Calculated properties

* C₁₆H₈In₂O₁₀(100) slab [I4₁22], terminated by H (out of In₂H), with a half-occupied layer of H₂O₄, 2 O, 2 In (out of In₂H) and 2 C beneath: r2SCAN+rVV10 E − E_VBM of occupied surface states 0.31 eV, bulk CBM minus lowest unoccupied surface-state energy 0.30 eV, average surface stress (f_xx + f_yy)/2 (positive in tension) 0.2 N/m
* LaCuOS(102) slab [P4/nmm], CuO-terminated, with LaS beneath: r²SCAN E − E_VBM of occupied surface states 0.27 eV, average surface stress (f_xx + f_yy)/2 (positive in tension) 1.5 N/m
* β-Rb₂C₂O₄(010) slab, RbO-terminated, with C beneath: r²SCAN E − E_VBM of occupied surface states 0.23 eV, average surface stress (f_xx + f_yy)/2 (positive in tension) 0.3 N/m
* LuMoO₄(010) slab [C2/c], terminated by 2 O, with Lu beneath: r2SCAN+U E − E_VBM of occupied surface states 0.50 eV, average surface stress (f_xx + f_yy)/2 (positive in tension) 0.7 N/m
* NaYO₂(241̄) slab [C2/c], NaYO₂-terminated, with NaYO₂ beneath: r²SCAN E − E_VBM of occupied surface states 0.28 eV, bulk CBM minus lowest unoccupied surface-state energy 1.01 eV, average surface stress (f_xx + f_yy)/2 (positive in tension) 1.7 N/m
* Na₂SrMg(PO₄)₂(110) slab [C2/c], terminated by O (out of NaPO₂), with O, NaPO, NaPO (out of NaPO₂) and O beneath: r²SCAN E − E_VBM of occupied surface states 1.08 eV, bulk CBM minus lowest unoccupied surface-state energy 0.94 eV, average surface stress (f_xx + f_yy)/2 (positive in tension) 0.6 N/m
* Mg₃Hf₂ZrN₆(131) slab [C2/m], Mg₃Hf₂ZrN₆-terminated, with Mg₃Hf₂ZrN₆ beneath: r²SCAN E − E_VBM of occupied surface states 0.12 eV, average surface stress (f_xx + f_yy)/2 (positive in tension) 3.2 N/m
* Na₂BaMg(PO₄)₂(101̄0) slab [P3̄], terminated by a half-occupied layer of BaMg, with O beneath: r²SCAN E − E_VBM of occupied surface states 0.13 eV, average surface stress (f_xx + f_yy)/2 (positive in tension) -0.3 N/m
* cotunnite (PbCl₂), (100) face, Cl-terminated, with Pb and Cl beneath: r2SCAN+rVV10 E − E_VBM of occupied surface states 0.16 eV, bulk CBM minus lowest unoccupied surface-state energy 0.40 eV, average surface stress (f_xx + f_yy)/2 (positive in tension) 0.8 N/m
* CaMn₂O₄(010) slab [Pbcm], terminated by a half-occupied layer of O, with O beneath: r2SCAN+U E − E_VBM of occupied surface states 0.63 eV, average surface stress (f_xx + f_yy)/2 (positive in tension) 0.0 N/m
* Ca₃Ir(CN)₃(101̄0) slab [P6₃/m], N-terminated, with Ca beneath: r²SCAN E − E_VBM of occupied surface states 0.12 eV, average surface stress (f_xx + f_yy)/2 (positive in tension) 0.9 N/m
* iridarsenite (IrAs2) [P21/c], (010) surface, ending in As over Ir: r²SCAN E − E_VBM of occupied surface states 0.50 eV, bulk CBM minus lowest unoccupied surface-state energy 0.25 eV, average surface stress (f_xx + f_yy)/2 (positive in tension) 0.3 N/m
* RbHgSbSe₃(001) slab [P2₁/c], Sb-terminated, with Se beneath: r2SCAN+rVV10 E − E_VBM of occupied surface states 0.17 eV, average surface stress (f_xx + f_yy)/2 (positive in tension) 0.0 N/m
* MoO(PO4) [Cc], (010) surface, ending in 2 O (out of MoO2) over Mo (out of MoO2) and O: r2SCAN+U E − E_VBM of occupied surface states 0.11 eV, average surface stress (f_xx + f_yy)/2 (positive in tension) -0.2 N/m
* CaGa₂O₄(100) slab [Pna2₁], terminated by 3 O, with CaO beneath: r²SCAN E − E_VBM of occupied surface states 0.90 eV, bulk CBM minus lowest unoccupied surface-state energy 0.25 eV, average surface stress (f_xx + f_yy)/2 (positive in tension) -0.4 N/m
* CaCr(PO₄)₂(100) slab [C2/m], O-terminated, with O beneath: r²SCAN E − E_VBM of occupied surface states 0.21 eV, average surface stress (f_xx + f_yy)/2 (positive in tension) 0.6 N/m
* BiMgVO5 [P21/c], (10-2) surface, ending in half a plane of O over half a plane of O and Mg: r²SCAN E − E_VBM of occupied surface states 0.34 eV, average surface stress (f_xx + f_yy)/2 (positive in tension) 0.0 N/m
* CsYP₂O₇(010) slab [P2₁/c], O-terminated, with O beneath: r²SCAN E − E_VBM of occupied surface states 0.63 eV, bulk CBM minus lowest unoccupied surface-state energy 0.72 eV, average surface stress (f_xx + f_yy)/2 (positive in tension) 0.3 N/m
* C-type Lu₂O₃(111) slab, terminated by 3 O, with 3 O and 3 O beneath: r²SCAN E − E_VBM of occupied surface states 0.40 eV, bulk CBM minus lowest unoccupied surface-state energy 0.35 eV, average surface stress (f_xx + f_yy)/2 (positive in tension) 1.1 N/m
* Ba4PtTi2O10 [Cmce], (100) surface, ending in half a plane of O over 2 O and Ba4PtTi2O4: r²SCAN E − E_VBM of occupied surface states 0.35 eV, average surface stress (f_xx + f_yy)/2 (positive in tension) 0.4 N/m
* VF₄(201̄) slab [P2₁/c], F-terminated, with F, F, V and F beneath: r2SCAN+U+rVV10 E − E_VBM of occupied surface states 1.14 eV, average surface stress (f_xx + f_yy)/2 (positive in tension) -0.2 N/m
* In₄GeSb₂Te(110) slab [I4̄2m], terminated by a half-occupied layer of Sb, with In beneath: r2SCAN+rVV10 E − E_VBM of occupied surface states 0.17 eV, average surface stress (f_xx + f_yy)/2 (positive in tension) 0.3 N/m
* NH4NaSO4·2H2O [P212121], (100) surface, ending in O (out of NaO) over half a plane of H, Na (out of NaO), O, NH3SO, H2O3, 2 H, 2 H, H2O3, NH3SO, O, NaO, 2 H, NaO and O: r2SCAN+rVV10 E − E_VBM of occupied surface states 0.76 eV, average surface stress (f_xx + f_yy)/2 (positive in tension) 0.1 N/m
* LiBa₂GaS₄(001) slab [P2₁/m], Ba-terminated, with S beneath: r2SCAN+rVV10 E − E_VBM of occupied surface states 0.12 eV, average surface stress (f_xx + f_yy)/2 (positive in tension) -0.1 N/m
* NiV₂O₆(100) slab [C2/c], terminated by 2 O, with V and O beneath: r2SCAN+U E − E_VBM of occupied surface states 0.78 eV, average surface stress (f_xx + f_yy)/2 (positive in tension) 0.4 N/m
* α-Fe₂O₃(101̄1) slab [R3̄c], O-terminated, with Fe beneath: r2SCAN+U E − E_VBM of occupied surface states 0.40 eV, average surface stress (f_xx + f_yy)/2 (positive in tension) 0.2 N/m
* MgIrF₆(101̄1) slab [R3̄], terminated by a half-occupied layer of Mg, with F beneath: r²SCAN E − E_VBM of occupied surface states 0.33 eV, average surface stress (f_xx + f_yy)/2 (positive in tension) -0.9 N/m
* TbMoO₄F(001) slab [P2₁/c], O-terminated, with F (out of OF), O (out of OF) and Mo beneath: r²SCAN (remark: 4f levels left out) E − E_VBM of occupied surface states 0.17 eV, average surface stress (f_xx + f_yy)/2 (positive in tension) 0.8 N/m
* orthorhombic ZnSiN₂(010) slab [Pna2₁], N-terminated, with ZnSi beneath: r²SCAN E − E_VBM of occupied surface states 0.20 eV, bulk CBM minus lowest unoccupied surface-state energy 0.45 eV, average surface stress (f_xx + f_yy)/2 (positive in tension) -1.1 N/m
* Sr3BCNCl2 [Pnma], (201) surface, ending in SrCl (out of Sr2CCl) over N, SrB, SrC (out of Sr2CCl) and CCl: r²SCAN E − E_VBM of occupied surface states 0.17 eV, bulk CBM minus lowest unoccupied surface-state energy 1.06 eV, average surface stress (f_xx + f_yy)/2 (positive in tension) 0.1 N/m
* C10H10Cl4MnN2 [C2/c], (110) surface, ending in HCl over Mn: r2SCAN+rVV10 E − E_VBM of occupied surface states 0.13 eV, average surface stress (f_xx + f_yy)/2 (positive in tension) -0.2 N/m
* Li₂BeF₄(213̄1) slab [R3̄], Li-terminated, with Li and 3 F beneath: r²SCAN E − E_VBM of occupied surface states 0.65 eV, average surface stress (f_xx + f_yy)/2 (positive in tension) 0.2 N/m